Calculated properties

Compound	System	Method	Remark	ΔV$_{dopant}$ (electron energy, SiO$_2$ − Si$_{0.5}$Ge$_{0.5}$) [eV]
aluminum sitting on germanium or silicon sites where the SiO$_2$ layer meets the underlying Si$_{0.5}$Ge$_{0.5}$(001)	0.81 × 10¹⁴ atoms per square centimeter	DFT (r2SCAN)	includes band bending; an idealized interface; this method failed its lab check	0.44